formula; symmetry; case; theory; remark; result
Co3(P2O7)2; P21/c; -; r2SCAN+U; -; "elastic constant (C44) 62.5 GPa; elastic constant (C55) 50.4 GPa; elastic constant (C66) 52.9 GPa; elastic constant (C15) 12.1 GPa; elastic constant (C25) -2.7 GPa; elastic constant (C35) 15.3 GPa"
Sc2S; P4/nmm; -; r2SCAN+rVV10; the magnetic order is undecided; magnetic moment 0.0 μB/atom
TaCrRh6; P4/mmm, #123; -; r²SCAN; -; volume 14 Å³/atom
Sc2TiIn; Cmcm, #63; -; r²SCAN; -; "field gradient Vzz (Sc) 0.74 ×10²¹ V/m²; field gradient's asymmetry (Sc) 0.60; quadrupole coupling size (Sc) 3.92 MHz; highest NQR line (Sc) 0.808 MHz; field gradient Vzz (Ti) 2.28 ×10²¹ V/m²; field gradient's asymmetry (Ti) 0.19"
CuPt2S4; P2/m, #10; at 600 K; r²SCAN; -; "lattice thermal conductivity 4.6 W/(m K); isotopically pure lattice thermal conductivity 4.6 W/(m K); lattice thermal conductivity in 100 nm grains 2.8 W/(m K); lattice thermal diffusivity 2.1 mm²/s; isochoric heat capacity 2.24 MJ/(m³ K); heat capacity weighted anharmonic linewidth percent of frequency 2.7"
4H-SiC(000-1) covered by ScCo; -; -; r2SCAN with HSE06 band edges; this method failed its lab check; "electron barrier 2.27 eV; hole barrier 0.87 eV"
Ag5Au4Al; P4/m; -; r²SCAN; -; formation energy -0.1 eV/atom
BaLa5Bi6; C2/m, #12; -; r2SCAN+rVV10; -; "elastic constant (C11) 75.7 GPa; elastic constant (C12) 27.2 GPa; elastic constant (C13) 39.8 GPa; elastic constant (C22) 76.7 GPa; elastic constant (C23) 39.8 GPa; elastic constant (C33) 63.4 GPa"